At the LAK level, Sn2ZrSSe5 [P3m1] (remark: doubtful) shows a harmonic average of the effective mass of holes over crystal directions of 1.028 m0. At the DFT-r2SCAN level, cubic Sc-Rh-Cu-Sn compound ScRhCuSn [F-43m, cubic] shows a G of 40.4 GPa, an elastic modulus (E) of 110 GPa, a negative ratio of transverse to axial strain of 0.37, a ρ of 8.36 g/cm3, a bulk modulus of elasticity of 140 GPa and a universal anisotropic index of 2.1. According to DFT-r2SCAN, monoclinic AuO4P [C2/c, monoclinic] has a pressure coefficient of the band gap dE_g/dP of 90.9 meV/GPa, a computed change in band gap per unit volumetric strain of -2.19 eV, a computed derivative of the smallest direct gap with respect to ln V of -2.25 eV and a bulk modulus of elasticity of 24.1 GPa. At the r2SCAN+rVV10 level, tetragonal Ba2O2Sb3Sr4 [I4/mmm, tetragonal] shows a ratio of absorption cross-section to particle volume for a small sphere suspended in water at wavelengths of 400 to 700 nm of 5.8 μm²/μm³ and a ratio of absorption cross-section to particle volume for a small sphere suspended in water at wavelengths of 700 to 1350 nm of 7.3 μm²/μm³. According to DFT-r2SCAN, orthorhombic Sr2HfO4 (strontium hafnium oxide) [Pbam, orthorhombic] has an E_hull of 47 meV atom⁻¹, a cohesion energy of 6.46 eV atom⁻¹, a ρ of 6.68 g/cm3 and a DFT+SOC formation energy of -3.410 eV atom⁻¹. According to DFT-HSE06, Zn migration by the interstitial mechanism in Si3N4 [P63/m] (β-phase, charge 0) has a migration energy barrier along the [0 0 1] direction of 0.02 eV. According to DFT-r2SCAN, Cu4ZnFeGe2S8 [Amm2] (at 300 K) has a frequency at 50% cumulative lattice thermal conductivity of 41 1/cm and a frequency at 90% cumulative lattice thermal conductivity of 72 1/cm. At the r2SCAN+rVV10 and r2SCAN level, tetragonal Ga4GeSb2Se [I-42m, tetragonal] shows a Fröhlich coupling constant α for electrons of 0.048, a polaron binding energy for electrons of 1.2 meV, a conduction-band polaron mass of 0.034 m0, a Fröhlich polaron coupling constant for holes of 0.137, a stabilisation energy of the hole polaron of 3.4 meV and a mean LO phonon frequency ωLO of 25 meV. At the DFT-HSE06 level, a neutral Ta vacancy in K4Ta3BiO12 [Im-3m] (40-atom cell) shows a total magnetic moment per cell of 5 μ_B. According to DFT-r2SCAN, cubic Cr-Co compound CrCo3 [Pm-3m, cubic] has a lowest Γ-point phonon frequency excluding acoustic modes (imaginary reported as negative) of 188.5 1/cm. According to HSE06+SOC, holes in GaS [P-6m2] has a Seebeck coefficient at 600 K and a carrier concentration of 1e+18 cm⁻³ of 577 μV K⁻¹, a Seebeck coefficient at 600 K and a carrier concentration of 1e+19 cm⁻³ of 379 μV K⁻¹ and a Seebeck coefficient at 600 K and a carrier concentration of 1e+20 cm⁻³ of 187 μV K⁻¹. According to DFT-r2SCAN, Ca2YSbO6 [R3] has a distance between the nearest antimony and oxygen atoms of 1.98 Å, a distance between the nearest yttrium and oxygen atoms of 2.19 Å and a distance between the nearest calcium and oxygen atoms of 2.31 Å. According to DFT-r2SCAN, tetragonal Y-Fe-In compound Y12Fe3In2 [I4/mmm, tetragonal] has a number of interstitial electrons per formula unit of 1.09. According to r2SCAN+U+rVV10, CeMnI6 [P-31m] has an absolute local spin moment on Mn including SOC of 4.59 μ_B and a total spin magnetic moment with spin-orbit coupling of 5.00 μB per formula unit. At the DFT-r2SCAN level, Ba2AlIrO6 [Fm-3m] shows a computed energy band gap of 0.00 eV. At the DFT-r2SCAN level, orthorhombic AlGaIr2Mn2Ti2 [C222, orthorhombic] shows an E_hull of 13 meV atom⁻¹, a cohesion energy of 5.25 eV atom⁻¹, a ρ of 9.89 g/cm3 and a DFT+SOC formation energy of -0.684 eV atom⁻¹. According to DFT-r2SCAN, CaPd3As2 [C2/m] has a distance between the nearest palladium and arsenic atoms of 2.41 Å, a distance between the nearest calcium and arsenic atoms of 3.04 Å and a distance between the nearest calcium and palladium atoms of 3.09 Å. According to SevenNet-0 (machine-learned potential), rhombohedral Al4BP5 [R3m, rhombohedral] has a lowest Γ-point phonon frequency excluding acoustic modes (imaginary reported as negative) of 69.44 1/cm. According to DFT-r2SCAN, Sm2PuN4 [Pbam] has an average volume per atom of 14.7 A^3/atom. At the DFT-r2SCAN level, tetragonal LuNbSi (lutetium niobium silicide) [P4/nmm, tetragonal] shows a lowest Γ-point phonon frequency excluding acoustic modes (imaginary reported as negative) of 93.30 1/cm. According to r2SCAN+rVV10 with HSE06 band edges, a Sb_{Sn} center in tetragonal MgBeSn2As4 (magnesium beryllium tin arsenide) [I-4, tetragonal] (2b site (0, 0, 0.5), under growth conditions most favorable to the defect) has a formation energy for EF in the middle of the band gap of 0.70 eV. According to r2SCAN+rVV10, C6H11NO4 [C2] has a mean Bader charge on carbon atoms of 0.69 e, a mean Bader charge on hydrogen atoms of 0.18 e, a mean Bader charge on oxygen atoms of -1.24 e and a mean Bader charge on nitrogen atoms of -1.18 e. According to r2SCAN with HSE06's shift, melt-quenched amorphous Te0.46Se0.26Ge0.17In0.11 (remark: a learned potential made the glass; this method failed a lab check: Tauc gap, between like materials) has a computed Tauc gap of 0.787 eV. According to DFT-r2SCAN, Y3Ir2Ge3 [Cmcm] has an interband imaginary permittivity ε″ at 0.5 eV of 39, an interband imaginary permittivity ε″ at 0.75 eV of 35, an interband imaginary permittivity ε″ at 1 eV of 21, an interband imaginary permittivity ε″ at 1.25 eV of 20, an interband imaginary permittivity ε″ at 1.5 eV of 18 and an interband imaginary permittivity ε″ at 2 eV of 13.